Calculated properties

Ce2Ni7P4 in Pmn21 by r2SCAN → CIELAB lightness 75, redness (a*) 2, b* value 6, C*_ab 6
Y3PdPtAgIn3 in P-6 by r2SCAN → interband imaginary permittivity ε″ at 3 eV 15, interband imaginary permittivity ε″ at 5 eV 6.1
Ba2Zn4GaAl3 in P-4m2 by r2SCAN → G 31.4 GPa, modulus of elasticity 78.4 GPa, ν 0.25, mass density 5.09 g/cm^3, B 51.7 GPa, universal elastic anisotropy (A_U) 0.49
CaSn2N2 in R-3m by r2SCAN+rVV10 → average on-site force constant of Ca 144 N/m, average on-site force constant of Sn 136 N/m, average on-site force constant of N 146 N/m